{"formula": "a-S0.5Te0.4Ge0.1", "xc": "r2SCAN with HSE06's shift", "remark": "a learned potential made the glass", "refractive index at 1550 nm": 3.598}